DFT results

VNi14Sn (space group P4/mmm, no. 123) by DFT (r2SCAN) -> magnetic moment 6.17 μB per formula unit
MgTiN2 (space group R-3m) by rev-vdW-DF2 -> total magnetic moment 0.00 μB per formula unit
Sc2Co12P7 (space group P-6, no. 174) by DFT (r2SCAN) -> magnetic moment per formula unit 6.13 μB
HfZrCrN3 (space group P3m1, no. 156) by DFT (PBEsol) (remark: not the ground state) -> total spin moment 1.87 μB per formula unit